Q: What does r²SCAN give for NiPo [P4/nmm]?
A: The magnetisation μ0M in r2SCAN is 0.00 T.